Simulation summary

[r²SCAN] PdBaGe3 [No. 63]: avg. Bader charge (Ba) = 1.27 e, avg. Bader charge (Pd) = -0.70 e, avg. Bader charge (Ge) = -0.19 e
[r2SCAN+rVV10] C6H12MnN8O4 [No. 2]: avg. Bader charge (Mn) = 1.62 e, avg. Bader charge (C) = 0.32 e, avg. Bader charge (O) = -0.97 e, avg. Bader charge (N) = -0.37 e, avg. Bader charge (H) = 0.27 e
[r2SCAN+rVV10] C10H7F3N2O2 [No. 4]: avg. Bader charge (C) = 0.31 e, avg. Bader charge (H) = 0.10 e, avg. Bader charge (O) = -0.48 e, avg. Bader charge (N) = -0.41 e, avg. Bader charge (F) = -0.67 e
[r²SCAN] Sc2Pd2O7 [No. 227]: avg. Bader charge (Pd) = 1.53 e, avg. Bader charge (Sc) = 2.15 e, avg. Bader charge (O) = -1.05 e
[r2SCAN+rVV10] UCaAs2 [No. 166]: avg. Bader charge (Ca) = 1.44 e, avg. Bader charge (U) = 1.74 e, avg. Bader charge (As) = -1.59 e
[r²SCAN] AlCrMo [No. 107]: avg. Bader charge (Mo) = -0.93 e, avg. Bader charge (Cr) = 0.07 e, avg. Bader charge (Al) = 0.86 e
[r²SCAN] MgSc2 [No. 139]: avg. Bader charge (Sc) = 0.58 e, avg. Bader charge (Mg) = -0.68 e
[r2SCAN+rVV10] PbBaSe2 [No. 25]: avg. Bader charge (Ba) = 1.43 e, avg. Bader charge (Pb) = 0.91 e, avg. Bader charge (Se) = -1.17 e